[DFT-r2SCAN] Mn3MgBa2N4 in P-6m2: unit-cell volume (10 atoms) = 150.6 Å³
[DFT-PBEsol] zincblende ZnTe: cell volume = 222.3 Å³, number of atoms in the cell = 8
[DFT-r2SCAN] OsRuReB6 in Ama2: unit cell volume = 322.6 Å³, number of formula units Z = 4, volume per atom = 8.960 Å³
[DFT (LDA)] NiV in P2/m: volume of the conventional unit cell (6 atoms) = 66.73 Å³